Er₂Cr₂C₃ in C2/m by r²SCAN => bulk modulus B_0 162 GPa
C₄H₆O₆ in P-1 by r2SCAN+rVV10 => bulk modulus B_0 28 GPa
Cs₃Mo₂Cl₉ in P6₃/mmc by r2SCAN+U+rVV10 => bulk modulus B_0 16 GPa
AuIrTe₂ in R-3m by r2SCAN+rVV10 => bulk modulus B_0 92 GPa
half-Heusler HfIrBi by r²SCAN => bulk modulus B_0 151 GPa
Sr₂Ga₂O₅ in Pbca by r²SCAN => bulk modulus B_0 80 GPa
ordered MoS₀.₅Se₀.₅Te in R3m by LDA => bulk modulus B_0 55 GPa
MgIr₃ in Imm2 by r²SCAN => bulk modulus B_0 270 GPa